According to r2SCAN with the coupling to phonons, YTcRu (Ima2) (spin-orbit: if heavy) has a Sommerfeld coefficient γ in r2SCAN, with any correction for spin-orbit coupling of 11.16 mJ/(mol K²).

According to r2SCAN with the coupling to phonons, Zr₄TiN₅ (I4/m) has a Sommerfeld coefficient γ in r2SCAN, with any correction for spin-orbit coupling of 17.45 mJ/(mol K²).

At the r2SCAN with the coupling to phonons level, LaY₂Mg (R-3m) (spin-orbit: if heavy) shows a Sommerfeld coefficient γ in r2SCAN, with any correction for spin-orbit coupling of 14.63 mJ/(mol K²).

At the r2SCAN with the coupling to phonons level, Sc₄P₃Se (Cmmm) shows a Sommerfeld coefficient γ in r2SCAN, with any correction for spin-orbit coupling of 5.04 mJ/(mol K²).

At the r2SCAN with the coupling to phonons level, trigonal BaSi2 (P-3m1) (spin-orbit: if heavy) shows a Sommerfeld coefficient γ in r2SCAN, with any correction for spin-orbit coupling of 2.67 mJ/(mol K²).

According to r2SCAN with the coupling to phonons, PdV₂S₆ (C2/m) (spin-orbit: if heavy) has a Sommerfeld coefficient γ in r2SCAN, with any correction for spin-orbit coupling of 3.71 mJ/(mol K²).

At the Eliashberg theory (on r2SCAN's linear response, with PBEsol's spin-orbit correction) level, Rh₅Pt₂ (I4/mmm) shows a Sommerfeld coefficient γ in r2SCAN, with any correction for spin-orbit coupling of 32.39 mJ/(mol K²), a superconducting temperature by anisotropic Eliashberg theory in r2SCAN, with any correction for spin-orbit coupling of 0.8 K, an electron-phonon coupling λ of 0.44, a superconducting temperature by isotropic Eliashberg theory of 0.7 K, a London penetration depth without defects in r2SCAN, with any correction for spin-orbit coupling of 34 nm and a coherence length without defects in r2SCAN, with any correction for spin-orbit coupling of 638 nm.

According to r2SCAN with the coupling to phonons, Sc₃O₂S₂ (R-3m) (spin-orbit: if heavy) has a Sommerfeld coefficient γ in r2SCAN, with any correction for spin-orbit coupling of 17.48 mJ/(mol K²).

According to Eliashberg theory (on r2SCAN's linear response, with PBEsol's spin-orbit correction), Hf2AlN MAX phase (P63/mmc) has a Sommerfeld coefficient γ in r2SCAN, with any correction for spin-orbit coupling of 4.15 mJ/(mol K²), a superconducting temperature by anisotropic Eliashberg theory in r2SCAN, with any correction for spin-orbit coupling of 0.0 K, an electron-phonon coupling λ of 0.33, a superconducting temperature by isotropic Eliashberg theory of 0.0 K, a product of λ and the phonons' mean square energy in r2SCAN, with any correction for spin-orbit coupling of 340 meV² and a logarithmic mean energy of the phonons that couple in r2SCAN, with any correction for spin-orbit coupling of 23.2 meV.

According to r2SCAN with the coupling to phonons, CaYAs₂ (R-3m) (spin-orbit: if heavy) has a Sommerfeld coefficient γ in r2SCAN, with any correction for spin-orbit coupling of 8.41 mJ/(mol K²).

According to r2SCAN with the coupling to phonons, NbCuSi (Pnma) (spin-orbit: if heavy) has a Sommerfeld coefficient γ in r2SCAN, with any correction for spin-orbit coupling of 0.72 mJ/(mol K²).

At the r2SCAN with the coupling to phonons level, Sc2Ni2Cd3 (Cmmm) shows a Sommerfeld coefficient γ in r2SCAN, with any correction for spin-orbit coupling of 9.56 mJ/(mol K²).